Computed values

At the DFT (r2SCAN) level, Ga₂Ho₆Tl (space group Immm) (remark: 4f moments left out) shows a total magnetic moment of 0.00 μB per formula unit. At the hybrid DFT (HSE06) level, Cl₂F₂KMn (space group P4/mmm) shows a total magnetic moment of 4.00 μB per formula unit. At the DFT (r2SCAN) level, BeNa₂O₄Si (space group P2₁/c) shows a total magnetic moment of 0.00 μB per formula unit. At the r²SCAN+U level, Ni₃O₄ (space group I4/mmm) (remark: the magnetic order is undecided) shows a total magnetic moment per formula unit of 4.00 μB.